First-principles data

Formula	Symmetry	System	Method	Remark	Result
Ti3Sb	Cmcm	-	r2SCAN	-	Ti–Ti nearest-neighbor distance 2.73 angstrom; shortest Ti–Sb bond length 2.82 angstrom
Sr2ZnSi2O7	P-421m	electrons	r2SCAN + spin-orbit coupling	-	max. power factor/τ (T = 300 K) 2.8 ×10¹⁰ W/(m K² s); max. power factor/τ (T = 600 K) 7.7 ×10¹⁰ W/(m K² s); max. power factor/τ (T = 900 K) 14 ×10¹⁰ W/(m K² s)
C14H8CuN4S2	C2/c	-	r2SCAN+rVV10	-	⟨q_Bader⟩(Cu) 1.18 e; ⟨q_Bader⟩(C) 0.22 e; ⟨q_Bader⟩(N) -1.36 e; ⟨q_Bader⟩(H) 0.10 e; ⟨q_Bader⟩(S) 0.19 e
Ag3SnSe3	R-3	-	r2SCAN	metallic, and in good metals electrons carry most of the heat	ratio of bulk to shear moduli (K/G) 2.34; longitudinal elastic wave velocity (vl) 3.06 km/s; shear sound velocity 1.59 km/s; vm 1.78 km/s; Debye temperature 185 K; glass limit of κ_lat 0.42 W/(m·K)
Au12AgIn3	Amm2	neutral antisite Au on the In sublattice (site 2 of 2), calculated in a cell of 32 atoms	r2SCAN	-	electronic DOS in a window of about ±0.4 eV centered on the Fermi energy 0.290 states/eV per atom
Tl2MnF4	I4/mmm	-	HSE06	-	max abs(m) in Mn atomic spheres 4.25 μ_B
MnHf4S8	R-3m	-	r2SCAN	-	shortest Hf–S bond length 2.53 angstrom; shortest Mn–S bond length 2.58 angstrom
Na2Zn11S12	P-4m2	-	r2SCAN+rVV10	-	weighted surface energy γ̄ (Wulff shape) 0.57 J/m2; Wulff area ratio A_{hkl}/A_total for the dominant form 55 %; particle flatness (Wulff model) 1.8; equilibrium crystal shape (ECS) elongation 1; E_form (5 nm NP) -0.899 eV per atom
C10H15Br2Cl3O	P21	-	r2SCAN+rVV10	-	electron effective mass along a 2.2 mₑ; electron effective mass along b 9.1 mₑ
TiTa6Nb5	Immm	-	r2SCAN	-	wavelength of the dip in reflectivity 540 nm; reflectance at the dip 44 %
Ni8Pt2Si	C2/m	-	r2SCAN	-	elastic stiffness constant C46 1.4 GPa
Bi2Si2O7	C2/m	-	r2SCAN	-	formation energy relative to the convex hull 53 meV per atom; E_coh 5.31 eV per atom; calculated density 6.38 g cm⁻³; heat of formation with spin-orbit effects included -2.143 eV per atom